With r2SCAN, we obtain for Zn2GaPN4 (I-4, #82) an αe of 0.660, a polaron binding energy E_pol (electron) of 58 meV, a polaron effective mass m*p (electron) of 0.34 m0, a dimensionless Fröhlich hole–phonon coupling constant of 1.27, an E_bind of the hole polaron of 113 meV and an effective mass of the hole polaron of 1.4 m0.
With r2SCAN+rVV10 and r2SCAN, we obtain for 1T-ZrS2 an αe of 1.48, a polaron binding energy E_pol (electron) of 57 meV, a polaron effective mass m*p (electron) of 0.97 m0, a dimensionless Fröhlich hole–phonon coupling constant of 1.74, an E_bind of the hole polaron of 71 meV and an average ħω_LO of 39 meV.
With r2SCAN, we obtain for IrPSe (Pca21, #29) an αe of 0.177, a polaron binding energy E_pol (electron) of 7.9 meV, a polaron effective mass m*p (electron) of 0.63 m0, a dimensionless Fröhlich hole–phonon coupling constant of 0.211, an E_bind of the hole polaron of 9.4 meV and an effective mass of the hole polaron of 0.84 m0.
With r2SCAN+rVV10 and r2SCAN, we obtain for LiBaAs (P-6m2) an αe of 0.879, a polaron binding energy E_pol (electron) of 19 meV, a polaron effective mass m*p (electron) of 0.24 m0, a dimensionless Fröhlich hole–phonon coupling constant of 1.09, an E_bind of the hole polaron of 23 meV and an effective mass of the hole polaron of 0.33 m0.
With r2SCAN, we obtain for 1:2 ordered perovskite Ba3MgNb2O9 an αe of 2.69, a polaron binding energy E_pol (electron) of 196 meV, a polaron effective mass m*p (electron) of 1.6 m0, a dimensionless Fröhlich hole–phonon coupling constant of 3.83, an E_bind of the hole polaron of 285 meV and an effective mass of the hole polaron of 4.9 m0.
Calculations on 4H-ZnS (P63mc, #186) with r2SCAN yield an αe of 0.532, a polaron binding energy E_pol (electron) of 23 meV, a polaron effective mass m*p (electron) of 0.22 m0, a dimensionless Fröhlich hole–phonon coupling constant of 1.10, an E_bind of the hole polaron of 47 meV and an effective mass of the hole polaron of 1.2 m0.
Calculations on MgScON (P4/mmm) with r2SCAN yield an αe of 1.02, a polaron binding energy E_pol (electron) of 89 meV, a polaron effective mass m*p (electron) of 0.38 m0, a dimensionless Fröhlich hole–phonon coupling constant of 1.14, an E_bind of the hole polaron of 99 meV and an effective mass of the hole polaron of 0.51 m0.
With r2SCAN, we obtain for scheelite-type YVO4 an αe of 4.37, a polaron binding energy E_pol (electron) of 313 meV, a polaron effective mass m*p (electron) of 13 m0, a dimensionless Fröhlich hole–phonon coupling constant of 3.98, an E_bind of the hole polaron of 283 meV and an effective mass of the hole polaron of 9.6 m0.